DFT results

crystal	symmetry	case	functional	result	experiment
Al4B6O15	R3	at 600 K	DFT (r2SCAN)	frequency at 50% cumulative lattice thermal conductivity for 100 nm grains 107 1/cm; frequency at 90% cumulative lattice thermal conductivity for 100 nm grains 280 1/cm	-
rhombohedral titanium trifluoride	-	-	HSEsol	heat of formation -3.66 eV per atom	formation enthalpy = -1435 kJ/mol (298 K)